Calculations on monoclinic CaAu<sub>3</sub>InAl (space group C2/c) with r²SCAN yield a ρλ along the worst axis of 32.8 ×10⁻¹⁶ Ω m².